{"compound": "W2C", "space_group": "Pnnm", "method": "MACE-MPA-0 (machine-learned potential)", "cell volume [Å³]": 75.84, "number of formula units Z": 2}
{"compound": "Fr2SeCl4", "space_group": "I4/mmm", "method": "r2SCAN+rVV10", "unit-cell volume [Å³]": 535.8, "number of formula units Z": 2}
{"compound": "SrFe4Ge6", "space_group": "I-42m", "method": "r2SCAN meta-GGA", "cell volume V (Z = 2) [Å³]": 359.0, "volume per atom [Å³]": 16.32}
{"compound": "Ba2CuO2Br", "space_group": "R-3m", "method": "r2SCAN meta-GGA", "unit-cell volume (hexagonal axes, 18 atoms) [Å³]": 470.2}
{"compound": "fcc Ir", "space_group": "Fm-3m", "method": "LAK", "volume of the conventional unit cell [Å³]": 58.55, "number of atoms in the cell": 4}
{"compound": "Hf3C2S2", "space_group": "R-3m", "method": "r2SCAN meta-GGA", "cell volume V (hexagonal axes, 21 atoms) [Å³]": 342.1}
{"compound": "CaRhF6", "space_group": "C2/m", "method": "r2SCAN meta-GGA", "unit cell volume [Å³]": 258.2, "number of atoms in the cell": 16, "volume per atom [Å³]": 16.14}
{"compound": "Pt2CuAl3", "space_group": "P4/mmm", "method": "PET-OMAD-S (machine-learned potential)", "volume of the unit cell [Å³]": 83.60, "number of atoms in the cell": 6}
{"compound": "Li3TaO4", "space_group": "C2/m", "method": "r2SCAN meta-GGA", "conventional cell volume (16 atoms) [Å³]": 149.1, "volume per atom [Å³]": 9.317}
{"compound": "CsRb2ReO4", "space_group": "P-421m", "method": "SevenNet-0 (machine-learned potential)", "unit cell volume (Z = 2) [Å³]": 386.7}
{"compound": "NaCaSbO4", "space_group": "P21", "method": "r2SCAN meta-GGA", "volume of the conventional unit cell [Å³]": 182.0, "number of atoms in the cell": 14}
{"compound": "CoTeO4", "space_group": "Pnc2", "method": "r2SCAN+U+rVV10", "unit cell volume (Z = 2) [Å³]": 131.9}